Computed values

We ran PET-OMat-S (machine-learned potential) on SrCaSn in F-43m and found that its volume of the unit cell is 476.5 Å³, its number of formula units Z is 4 and its volume per atom is 39.71 Å³.
When monoclinic ordered PbSe0.5S0.25Te0.25 in Cm is calculated with HSE06, the conventional cell volume (16 atoms) is 477.8 Å³.
When tetragonal KNb4O5F in P4/mmm is calculated with r2SCAN, the unit cell volume (Z = 1) is 145.2 Å³ and the volume per atom is 13.20 Å³.
When monoclinic Zn2WO4 in C2/c is calculated with r2SCAN, the unit cell volume is 374.1 Å³ and the number of atoms in the cell is 28.
When orthorhombic CuMn2O4 in Imma is calculated with r2SCAN+U, the cell volume is 294.6 Å³ and the number of atoms in the cell is 28.
We ran r2SCAN on monoclinic AgZnAlSe3 in Cm and found that its unit cell volume is 288.2 Å³, its number of formula units Z is 2 and its volume per atom is 24.02 Å³.
When hexagonal TaW2 in P6_3/mmc is calculated with r2SCAN, the cell volume is 207.9 Å³ and the number of formula units Z is 4.
When orthorhombic Mo2B in Cmcm is calculated with r2SCAN, the unit cell volume (12 atoms) is 145.7 Å³.
When tetragonal ZrZnGa2 in P4/mmm is calculated with r2SCAN+SOC, the volume of the conventional unit cell (Z = 1) is 66.06 Å³ and the volume per atom is 16.52 Å³.
When rhombohedral K3Cu3PN in R3m is calculated with HSEsol, the volume of the unit cell (hexagonal axes) is 502.1 Å³ and the number of atoms in the cell is 24.
When NiCuAl in P3m1 is calculated with PBE, the unit cell volume is 37.71 Å³, the number of formula units Z is 1 and the volume per atom is 12.57 Å³.
When monoclinic In4S3Te3 in C2/m is calculated with PBE+D3(BJ), the cell volume is 540.7 Å³ and the number of formula units Z is 2.